1. GdNaCs₂Sb₂ (Ibam): HSE06 hybrid DFT calculated energy gap 1.72 eV